{"formula": "KLi2P", "sg": "R3m", "xc": "MVS", "mean electron effective mass [m_e]": 0.31}
{"formula": "PdC10N2H8I2Cl2", "sg": "P-1", "xc": "r2SCAN+rVV10", "mean electron effective mass [m_e]": 2.70}
{"formula": "Zn2In2O5", "sg": "R3m", "xc": "SCAN+rVV10", "mean electron effective mass [m_e]": 0.18}
{"formula": "Tl2CdCl2F2", "sg": "I4/mmm", "xc": "r2SCAN", "mean electron effective mass [m_e]": 0.47}